DFT results

Ni5(SeO3)4Br2 (P-1) was studied in r²SCAN+U, where its energy separation to the next valence band of the same spin equals 0.02 eV.

MnGaF5 (Immm) was studied in r²SCAN+U, where its energy separation to the next valence band of the same spin equals 0.87 eV.